Calculated properties

FeRhCu in I4mm / r2SCAN / formation enthalpy -0.07 eV per atom